Simulation summary

## monoclinic GaNa3B4O9 [P2_1/m], temperature: 300 K
r²SCAN results
phonon frequency below which 50% of the heat is carried for a grain size of 100 nm: 66 1/cm
phonon frequency below which 90% of the heat is carried for a grain size of 100 nm: 166 1/cm

## triclinic YAsS4 [P-1], temperature: 600 K
r2SCAN+rVV10 results
phonon frequency below which 50% of the heat is carried for a grain size of 100 nm: 40 1/cm
phonon frequency below which 90% of the heat is carried for a grain size of 100 nm: 126 1/cm

## SmVO4 [I41/a], at 600 K
r²SCAN results
phonon frequency below which 50% of the heat is carried for a grain size of 100 nm: 81 1/cm
phonon frequency below which 90% of the heat is carried for a grain size of 100 nm: 321 1/cm

## monoclinic ZnNaKO2 [C2/c], temperature: 300 K
r²SCAN results
phonon frequency below which 50% of the heat is carried for a grain size of 100 nm: 93 1/cm
phonon frequency below which 90% of the heat is carried for a grain size of 100 nm: 285 1/cm

## orthorhombic ZnYCsTe3 [Cmcm], temperature: 300 K
r2SCAN+rVV10 results
phonon frequency below which 50% of the heat is carried for a grain size of 100 nm: 43 1/cm
phonon frequency below which 90% of the heat is carried for a grain size of 100 nm: 135 1/cm

## monoclinic Ba2CuP2O8 [C2/m], temperature: 600 K
r²SCAN results
phonon frequency below which 50% of the heat is carried for a grain size of 100 nm: 58 1/cm
phonon frequency below which 90% of the heat is carried for a grain size of 100 nm: 314 1/cm

## CoSnO3 [R3c], at 300 K
r2SCAN+U results
phonon frequency below which 50% of the heat is carried for a grain size of 100 nm: 102 1/cm
phonon frequency below which 90% of the heat is carried for a grain size of 100 nm: 226 1/cm

## BaCa4Se5 [C2/m], at 300 K
r2SCAN+rVV10 results
phonon frequency below which 50% of the heat is carried for a grain size of 100 nm: 69 1/cm
phonon frequency below which 90% of the heat is carried for a grain size of 100 nm: 135 1/cm

## cubic Sr3P2 [Ia-3], temperature: 300 K
r2SCAN+rVV10 results
phonon frequency below which 50% of the heat is carried for a grain size of 100 nm: 46 1/cm
phonon frequency below which 90% of the heat is carried for a grain size of 100 nm: 91 1/cm

## TbBi2O4I [P4/mmm], at 300 K
r²SCAN results
phonon frequency below which 50% of the heat is carried for a grain size of 100 nm: 73 1/cm
phonon frequency below which 90% of the heat is carried for a grain size of 100 nm: 303 1/cm

## tetragonal SnMg2SiAs4 [I-4], temperature: 600 K
r2SCAN+rVV10 results
phonon frequency below which 50% of the heat is carried for a grain size of 100 nm: 52 1/cm
phonon frequency below which 90% of the heat is carried for a grain size of 100 nm: 126 1/cm

## hexagonal AlMnGd3S7 [P6_3], temperature: 300 K
r²SCAN results
phonon frequency below which 50% of the heat is carried for a grain size of 100 nm: 40 1/cm
phonon frequency below which 90% of the heat is carried for a grain size of 100 nm: 110 1/cm

## BiGaAlSe4 [P4/nnc], at 300 K
r2SCAN+rVV10 results
phonon frequency below which 50% of the heat is carried for a grain size of 100 nm: 40 1/cm
phonon frequency below which 90% of the heat is carried for a grain size of 100 nm: 158 1/cm

## BaAl2Se2S2 [Cccm], at 600 K
r2SCAN+rVV10 results
phonon frequency below which 50% of the heat is carried for a grain size of 100 nm: 51 1/cm
phonon frequency below which 90% of the heat is carried for a grain size of 100 nm: 169 1/cm

## LaAlO3 [Imma], at 600 K
r²SCAN results
phonon frequency below which 50% of the heat is carried for a grain size of 100 nm: 262 1/cm
phonon frequency below which 90% of the heat is carried for a grain size of 100 nm: 511 1/cm

## orthorhombic GaLaOS2 [Pca2_1], temperature: 300 K
r²SCAN results
phonon frequency below which 50% of the heat is carried for a grain size of 100 nm: 65 1/cm
phonon frequency below which 90% of the heat is carried for a grain size of 100 nm: 285 1/cm

## Ba3NbF10 [Cmcm], at 300 K
r²SCAN results
phonon frequency below which 50% of the heat is carried for a grain size of 100 nm: 51 1/cm
phonon frequency below which 90% of the heat is carried for a grain size of 100 nm: 351 1/cm

## Ca4Ta2O9 [P-3c1], at 300 K
r²SCAN results
phonon frequency below which 50% of the heat is carried for a grain size of 100 nm: 68 1/cm
phonon frequency below which 90% of the heat is carried for a grain size of 100 nm: 213 1/cm

## pyroxene-type FeGeO3, temperature: 300 K
r2SCAN+U results
phonon frequency below which 50% of the heat is carried for a grain size of 100 nm: 84 1/cm
phonon frequency below which 90% of the heat is carried for a grain size of 100 nm: 221 1/cm

## AgMg2GaS4 [I-42m], at 600 K
r²SCAN results
phonon frequency below which 50% of the heat is carried for a grain size of 100 nm: 77 1/cm
phonon frequency below which 90% of the heat is carried for a grain size of 100 nm: 196 1/cm

## monoclinic BaSb2B4O12 [C2/c], temperature: 300 K
r²SCAN results
phonon frequency below which 50% of the heat is carried for a grain size of 100 nm: 71 1/cm
phonon frequency below which 90% of the heat is carried for a grain size of 100 nm: 258 1/cm

## Sr4CoTaO8 [Cmmm], at 600 K
r2SCAN+U results
phonon frequency below which 50% of the heat is carried for a grain size of 100 nm: 79 1/cm
phonon frequency below which 90% of the heat is carried for a grain size of 100 nm: 396 1/cm

## trigonal YSiTe3 [P-31m], temperature: 600 K
r2SCAN+rVV10 results
phonon frequency below which 50% of the heat is carried for a grain size of 100 nm: 36 1/cm
phonon frequency below which 90% of the heat is carried for a grain size of 100 nm: 75 1/cm

## cubic MnMg6S8 [Fm-3m], temperature: 600 K
r²SCAN results
phonon frequency below which 50% of the heat is carried for a grain size of 100 nm: 100 1/cm
phonon frequency below which 90% of the heat is carried for a grain size of 100 nm: 248 1/cm